LiAg$_{5}$In$_{2}$Al$_{4}$Se$_{12}$ [I$\bar{4}$, #82] by r²SCAN+D3(BJ) → Ag$_{3}$InAl$_{2}$Se$_{6}$–Li$_{3}$InAl$_{2}$Se$_{6}$ mixing energy (I$\bar{4}$ endmembers as reference) -0.384 meV per atom